First-principles data

According to r2SCAN+D3(BJ), AlB$_{3}$N$_{2}$P$_{2}$ (Cm, no. 8) has a cell volume V (16 atoms) of 193.3 Å³.
At the DFT-PBEsol level, Gd$_{3}$KNa$_{2}$S$_{6}$ (gadolinium potassium sodium sulfide) (C2/m, no. 12) shows a cell volume (24 atoms) of 570.1 Å³.
According to optPBE-vdW, the Ta-Rh-Al compound TaRh$_{2}$Al$_{3}$ (P4/mmm, no. 123) has a cell volume V of 88.11 Å³ and a number of formula units Z of 1.
According to DFT-PBEsol, MgCdZn$_{5}$O$_{7}$ (magnesium cadmium zinc oxide) (R3m, no. 160) has a conventional cell volume (hexagonal axes, 42 atoms) of 521.2 Å³.